Task: estimate the HSE12 result for Y3PdCu2 [P4/mmm, no. 123].
Answer: cell volume 128.8 Å³, number of formula units Z 1 and volume per atom 21.46 Å³

Task: estimate the BEEF-vdW result for SnWS4 [P1, no. 1] (remark: doubtful: it relaxed to a cell whose proportions differ from the given one's by over 8%).
Answer: cell volume (Z = 1) 139.8 Å³

Q: What does revPBE+D3(BJ) give for Cd2HgSSe2 [I-4m2]?
A: The cell volume is 329.7 Å³ and the number of atoms in the cell is 12.

Task: estimate the r²SCAN+rVV10 result for H10B2N2 [Pc, no. 7].
Answer: cell volume 201.3 Å³, number of atoms in the cell 28 and volume per atom 7.190 Å³

Task: estimate the r²SCAN+rVV10 result for CaBr2·6H2O [P321, no. 150].
Answer: cell volume (21 atoms) 219.2 Å³

Q: What does r²SCAN+rVV10 give for CsLa3SnTe3 [P2/m, no. 10]?
A: The cell volume (Z = 2) is 618.4 Å³.

Q: What does PBE give for cubic CsPbBr3 [Pm-3m]?
A: The cell volume (Z = 1) is 215.6 Å³ and the volume per atom is 43.11 Å³.

Task: estimate the r²SCAN-L result for Mg2CdSc6In3 [C2/m, no. 12].
Answer: cell volume (Z = 2) 533.2 Å³

Q: What does r2SCAN give for CaCuAuGa2 [P4/nmm]?
A: The cell volume is 189.2 Å³, the number of formula units Z is 2 and the volume per atom is 18.92 Å³.

Q: What does r²SCAN+D4 give for WMo2Se6 [P-6m2, no. 187]?
A: The cell volume (9 atoms) is 204.2 Å³.

Q: What does SevenNet-l3i5 (machine-learned potential) give for GaAlBi2 [R3m]?
A: The cell volume (hexagonal axes) is 404.2 Å³, the number of formula units Z is 3 and the volume per atom is 33.68 Å³.

Task: estimate the PET-OMAD-S (machine-learned potential) result for Zr5MoSi4 [P4/m, no. 83].
Answer: cell volume 174.6 Å³ and number of formula units Z 1